Pd12Ag3Al [P4/mmm, no. 123] was studied in r2SCAN, where its energy above hull equals 25 meV/atom, its cohesive energy equals 4.02 eV/atom, its states at Fermi level equals 1.02 per eV per atom, its unenhanced Sommerfeld coefficient equals 38.4 mJ/(mol K²) and its density equals 11.11 g/cm³. Within r2SCAN+U, Ag3PuI2Cl6 [C2/m] is found to have an energy above hull of 66 meV/atom, a states at Fermi level of 0.50 per eV per atom, an unenhanced Sommerfeld coefficient of 14.2 mJ/(mol K²), a density of 4.96 g/cm³ and a states at Fermi level with spin-orbit coupling of 0.64 per eV per atom. CrRhGeO6 [P42nm, no. 102] was studied in r2SCAN+U, where its energy above hull equals 31 meV/atom, its states at Fermi level equals 0.08 per eV per atom, its unenhanced Sommerfeld coefficient equals 1.62 mJ/(mol K²) and its density equals 6.10 g/cm³. BaAuIn [P-6m2, no. 187] was studied in r2SCAN, where its energy above hull equals 42 meV/atom, its cohesive energy equals 3.31 eV/atom, its states at Fermi level equals 0.61 per eV per atom, its unenhanced Sommerfeld coefficient equals 4.29 mJ/(mol K²), its density equals 7.96 g/cm³ and its formation energy with spin-orbit coupling equals -0.699 eV/atom. Ni4Pd2Pt3 [C2/m, no. 12] was studied in r2SCAN, where its energy above hull equals 59 meV/atom, its cohesive energy equals 4.91 eV/atom, its states at Fermi level equals 1.12 per eV per atom, its unenhanced Sommerfeld coefficient equals 23.67 mJ/(mol K²), its density equals 14.25 g/cm³ and its formation energy with spin-orbit coupling equals -0.034 eV/atom. Hf6GaSn2 [P-62m] was studied in r2SCAN, where its energy above hull equals 0.0 meV/atom, its cohesive energy equals 5.72 eV/atom, its states at Fermi level equals 0.49 per eV per atom, its unenhanced Sommerfeld coefficient equals 10.35 mJ/(mol K²), its density equals 11.95 g/cm³ and its formation energy with spin-orbit coupling equals -0.443 eV/atom. Within r2SCAN, Cu2InS3 [Cc, no. 9] is found to have an energy above hull of 0.0 meV/atom, a cohesive energy of 3.71 eV/atom, a states at Fermi level of 0.49 per eV per atom, an unenhanced Sommerfeld coefficient of 6.90 mJ/(mol K²) and a density of 4.72 g/cm³. AcCu2Al [R-3m, no. 166] was studied in r2SCAN, where its energy above hull equals 0.0 meV/atom, its cohesive energy equals 4.05 eV/atom, its states at Fermi level equals 0.58 per eV per atom, its unenhanced Sommerfeld coefficient equals 5.48 mJ/(mol K²), its density equals 7.47 g/cm³ and its formation energy with spin-orbit coupling equals -0.328 eV/atom.